{"formula": "intermetallic YbAu", "sg": "Pm3̄m, no. 221", "xc": "DFT-r2SCAN", "volume of the unit cell (Z = 1) [Å³]": 45.18, "volume per atom [Å³]": 22.59}
{"formula": "SrLaPt₂As₂ (strontium lanthanum platinum arsenide)", "sg": "P3̄m1, no. 164", "xc": "DFT-PBEsol", "conventional cell volume [Å³]": 134.9, "number of formula units Z": 1, "volume per atom [Å³]": 22.48}
{"formula": "As1 Se3 Sn4", "sg": "I4/mmm, no. 139", "xc": "r2SCAN+rVV10", "unit cell volume (Z = 2) [Å³]": 413.1}
{"formula": "Mg2 O6 Si1 Sn1", "sg": "R3, no. 146", "xc": "DFT-PBE", "unit cell volume (hexagonal axes) [Å³]": 308.7, "number of atoms in the cell": 30}
{"formula": "ScAuGe (scandium gold germanide)", "sg": "F4̄3m, no. 216", "xc": "MACE-MPA-0 (machine-learned potential)", "conventional cell volume [Å³]": 246.6, "number of formula units Z": 4}
{"formula": "In4 P3 Sb1 Sn4", "sg": "P4̄3m, no. 215", "xc": "BEEF-vdW", "unit cell volume (12 atoms) [Å³]": 364.7}
{"formula": "MnPdPtO6", "sg": "P-31m", "xc": "rev-vdW-DF2", "remark": "not the ground state", "unit-cell volume [Å³]": 204.7, "number of formula units Z": 2}
{"formula": "Ir1 Sb1 Te1", "sg": "Pca2₁, no. 29", "xc": "DFT-r2SCAN", "conventional cell volume [Å³]": 268.2, "number of formula units Z": 4, "volume per atom [Å³]": 22.35}
{"formula": "AuCu2Zn", "sg": "F222", "xc": "OFR2", "unit cell volume [Å³]": 213.1, "number of atoms in the cell": 16}
{"formula": "Ta₄InAlC₂ (tantalum indium aluminum carbide)", "sg": "P6̄m2, no. 187", "xc": "PET-OMat-S (machine-learned potential)", "unit cell volume (8 atoms) [Å³]": 121.4}
{"formula": "intermetallic WRu₂Al", "sg": "Fm3̄m, no. 225", "xc": "MACE-MPA-0 (machine-learned potential)", "unit cell volume [Å³]": 227.8, "number of formula units Z": 4}
{"formula": "B1 hafnium mononitride", "xc": "RPBE+SOC", "volume of the unit cell [Å³]": 95.59, "number of atoms in the cell": 8}
{"formula": "B3N2P", "sg": "C222", "xc": "PET-MAD-S 1.6 (machine-learned potential)", "unit cell volume (Z = 4) [Å³]": 188.3}
{"formula": "Cu₂ZnZrSe₄ (copper zinc zirconium selenide)", "sg": "Ama2, no. 40", "xc": "DFT-r2SCAN", "cell volume (Z = 4) [Å³]": 684.2}
{"formula": "K2CoVO4(OH)", "sg": "Cc", "xc": "r2SCAN+U", "unit-cell volume (Z = 4) [Å³]": 616.4}
{"formula": "ordered CdS₀.₅Se₀.₅", "sg": "P3m1, no. 156", "xc": "DFT-PBE", "unit cell volume (4 atoms) [Å³]": 110.8, "volume per atom [Å³]": 27.69}